Calculated properties

At the r²SCAN level, Ti₂V₄As₃N₃ (space group C2/c) shows a cell volume V (Z = 4) of 585.1 Å³. According to PET-MAD-S 1.6 (machine-learned potential), molybdenum tetraboride (space group Immm) has a cell volume (Z = 2) of 83.95 Å³.